Computed values

With optB88-vdW, we obtain for Sn<sub>2</sub>Hg<sub>3</sub>RbCsS<sub>8</sub> (P1) a conventional cell volume of 448.9 Å³ and a number of formula units Z of 1.
With hybrid DFT (HSE06), we obtain for Na<sub>2</sub>H<sub>4</sub>InO<sub>4</sub>Cl (P4/nmm) a unit cell volume of 322.9 Å³, a number of formula units Z of 2 and a volume per atom of 13.45 Å³.
With r²SCAN+rVV10, we obtain for Os<sub>4</sub>CaKP<sub>4</sub> (P4/mmm) a volume of the conventional unit cell of 179.6 Å³ and a number of formula units Z of 1.
With SevenNet-0 (machine-learned potential), we obtain for CdZnAg<sub>8</sub>Mg<sub>2</sub>Li<sub>4</sub> (P2/m) a volume of the unit cell of 276.9 Å³, a number of formula units Z of 1 and a volume per atom of 17.31 Å³.